Computed values

According to r²SCAN, La_Ge or La_Si at the SiO2/Si0.5Ge0.5(001) interface (impurity sheet density 0.81×10¹⁴ cm⁻²) (remark: includes band bending; an idealized interface; this method failed its lab check) has a ΔV_dopant (electron energy, SiO2 − Si0.5Ge0.5) of -0.38 eV.